First-principles data

According to DFT-r2SCAN, tetragonal MgZr2Rh5B2 (space group P4/mbm, #127) has an absorption of a small sphere in water (400 to 700 nm) of 13 μm²/μm³ and an absorption of a small sphere in water (700 to 1350 nm) of 4.2 μm²/μm³.
According to r2SCAN+rVV10, a-Sb38S62 has a harmonic heat capacity (500 K) of 0.366 J/(g K) and a harmonic heat capacity (600 K) of 0.369 J/(g K).
At the DFT-r2SCAN level, KGaAs4 (space group Pnma) shows a net moment of 0.00 μB/atom.
At the DFT-r2SCAN level, Sr2AgZn4Ga3 (space group P-4m2) shows an elastic constant (C11) of 108 GPa, an elastic constant (C12) of 17.1 GPa, an elastic constant (C13) of 49.8 GPa, an elastic constant (C33) of 89.1 GPa, an elastic constant (C44) of 30.8 GPa and an elastic constant (C66) of 21.5 GPa.
According to DFT-r2SCAN, hexagonal Ca2Mg2GeSi (space group P-6m2, #187) has a field gradient Vzz (Ca) of -0.12 ×10²¹ V/m², a field gradient's asymmetry (Ca) of 0.00, a quadrupole coupling size (Ca) of 0.123 MHz, a highest NQR line (Ca) of 0.026 MHz, a field gradient Vzz (Ge) of 3.55 ×10²¹ V/m² and a field gradient's asymmetry (Ge) of 0.00.
At the DFT-r2SCAN level, CsCl-type neptunium monoarsenide shows an interband ε2 (0.5 eV) of 40, an interband ε2 (0.75 eV) of 33, an interband ε2 (1 eV) of 18, an interband ε2 (1.25 eV) of 15, an interband ε2 (1.5 eV) of 15 and an interband ε2 (2 eV) of 15.
At the r2SCAN+rVV10 level, orthorhombic Cs2SrPbSb2 (space group Ibam, #72) shows a quadrupole coupling size (Sb) of 233 MHz and a highest NQR line (Sb) of 62.1 MHz.
According to PET-OMAD-S (machine-learned potential), tetragonal Ti4TaC5 (space group I4/m, #87) has a shear modulus (Hill average) of 169.8 GPa, a Young's modulus (Hill average) of 417.8 GPa, an elastic constant C11 of 523.9 GPa, an elastic constant C12 of 139.1 GPa, an elastic constant C13 of 108.5 GPa and an elastic constant C33 of 563.8 GPa.
According to r2SCAN+rVV10, monoclinic Tl2Po5 (space group C2/m, #12) has a colour CIELAB (L*) of 79, a colour CIELAB (a*) of 3, a colour CIELAB (b*) of 0.00 and a colour CIELAB (C*) of 3.
According to DFT-HSE06, a Sn atom occupying a Ga lattice site next to a Te atom occupying an As lattice site in gallium monoarsenide has a binding energy (positive if they attract) (Sn_Ga(+1) + Te_As(+1) → Sn_Ga–Te_As(+2)) of -0.48 eV and a binding energy (positive if they attract) (Sn_Ga(+1) + Te_As(+1) + 2 e⁻ → Sn_Ga–Te_As(0)) of -0.07 eV.
At the DFT-r2SCAN level, rhombohedral Ba4ScCrMo2O12 (space group R-3m, #166) shows a calculated band gap of 0.00 eV.
According to DFT-HSE06, an As vacancy in orthorhombic Ca3AsN (remark: further charges may be stable) has a transition level above valence band (+2/+1) of 0.49 eV, a transition level below conduction band (+2/+1) of 1.21 eV, a transition level above valence band (+1/0) of 1.70 eV and a transition level below conduction band (+1/0) of 0.00 eV.
At the DFT-r2SCAN level, monoclinic CsTl2RhF6 (space group P21/c, #14) shows an energy of formation of -2.15 eV/atom.
At the r2SCAN with HSE06 band edges level, a Si vacancy in orthorhombic distrontium silicide (remark: further charges may be stable) shows an emission width at 300 K (hole capture at charge +1) of 0.21 eV.
According to DFT-r2SCAN, tetragonal Ru2NbAl (space group P4/mmm, #123) has a unscreened plasma energy of free electrons of 3.85 eV, a least unscreened plasma energy over polarisations of 2.65 eV, a lowest plasmon of 23.55 eV, a sunlight absorbed by an opaque piece of 47 %, a daylight through a 10 nm film of 13 % and a width of hyperbolic range of 0.00 eV.
According to DFT-r2SCAN, KNaSmTaO5 (space group P4/nmm) (remark: 4f levels left out) has a calculated least direct gap of 4.05 eV, a calculated band gap with spin-orbit coupling of 4.04 eV and a calculated least direct gap with spin-orbit coupling of 4.04 eV.
At the DFT-r2SCAN level, orthorhombic Sr2IrCuIn4 (space group Amm2, #38) shows a volume of 24.3 Å³/atom.
According to r2SCAN with spin–orbit coupling, rhombohedral LaInPO (space group R-3m, #166) has a undoped conductivity over relaxation time (a, 900 K) of 9.9e-05 ×10¹⁸ per Ω m s and a undoped conductivity over relaxation time (c, 900 K) of 7e-05 ×10¹⁸ per Ω m s.
According to r2SCAN+rVV10, orthorhombic SrIrIn2 (space group Cmcm, #63) has a volume of 23.8 Å³/atom.
According to DFT-r2SCAN, tetragonal TaNb4Mn5 (space group P4/mmm, #123) has a bulk modulus of 236 GPa.
At the DFT-PBEsol level, monoclinic Ca2Ag3Ga (space group Cm, #8) shows a lowest optical phonon at the zone centre (negative if imaginary) of 65.65 cm⁻¹, an electron-phonon coupling constant λ of 0.367 and an electrons' mean free path at 300 K of 6.341 nm.
According to r2SCAN+rVV10 shifted to the HSE06 gap, BaAg2SiTe3S (space group Cm) has a refractive index at long wavelengths of 2.72, an electronic permittivity of 7.42, a refractive index at 589 nm of 3.08, a birefringence at long wavelengths of 0.254, a birefringence at 589 nm of 0.369 and an onset of direct absorption at 1 per μm of 2.26 eV.
According to DFT-r2SCAN, Co58Ti19P23 metallic glass (remark: a learned potential made the glass) has a density of 7.134 g/cm³ and a formation energy of -0.410 eV/atom.
At the DFT-r2SCAN level, Zn2(SeO3)F2 (space group Pnma) (at 300 K) shows a cubic forces at classical thermal displacements percent of harmonic of 16, a four phonon percent of heat carrying phonons scattering of 6 and a tunnelling percent of conductivity of 15.